- O2 Zr1 (space group P2_1/m, #11): r2SCAN+rVV10 enthalpy of formation -3.78 eV/atom [expt.: O2 Zr1 (phase not stated): formation enthalpy = -258.2 kcal/mol, or -3.732 eV/atom (298 K)]